DFT results

| formula | space group | method | remark | result |
|---|---|---|---|---|
| Mg4BAsSe4 | Cmc21 | r²SCAN+rVV10 | - | cell volume 3042 Å³; number of formula units Z 16 |
| TaMoCo2 | Pmmm | r²SCAN | - | cell volume 52.95 Å³; number of formula units Z 1 |
| rock-salt zirconium mononitride | Fm-3m | PBE | - | cell volume 97.11 Å³; number of atoms in the cell 8; volume per atom 12.14 Å³ |
| Au2NiSn | Fm-3m | MACE-MPA-0 (machine-learned potential) | - | cell volume (16 atoms) 277.1 Å³ |
| CaMg2Pt3 | P4/mmm | PET-OMat-S (machine-learned potential) | - | cell volume (6 atoms) 104.4 Å³ |
| Pd3AgCoIn | P3m1 | MACE-MPA-0 (machine-learned potential) | - | cell volume (6 atoms) 96.85 Å³; volume per atom 16.14 Å³ |
| AuAlCl4 | C2/m | PBE+D3(BJ) | - | cell volume (Z = 2) 277.4 Å³ |
| rhombohedral germanium monoselenide | - | r²SCAN+rVV10 | - | cell volume (hexagonal axes) 137.7 Å³; number of formula units Z 3; volume per atom 22.95 Å³ |
| RbSe6 | C2/c | r²SCAN+rVV10 | - | cell volume 803.6 Å³; number of formula units Z 4 |
| Ta2AuAl | I4/mmm | EAM (force field) | doubtful: it relaxed to a cell whose proportions differ from the given one's by over 8% | cell volume (8 atoms) 141.4 Å³ |
| In4Ga2P3As3 | P3m1 | PET-OMAD-S (machine-learned potential) | - | cell volume 299.9 Å³; number of atoms in the cell 12 |
| Ag2ZnIn | R3m | WC | - | cell volume (hexagonal axes) 224.7 Å³; number of formula units Z 3 |
| BeZn3S2Se2 | R3m | r²SCAN | - | cell volume (hexagonal axes) 474.1 Å³; number of formula units Z 3 |
| Hg3Zn3S4Se2 | P3m1 | r²SCAN | doubtful: two programs disagree under PBEsol | cell volume 285.2 Å³; number of atoms in the cell 12 |
| InSbTe3 | R3m | HSEsol | - | cell volume (hexagonal axes, Z = 3) 468.3 Å³ |
| NiGe(BO3)2 | R-3 | HSE06 | - | cell volume (hexagonal axes, 30 atoms) 257.1 Å³ |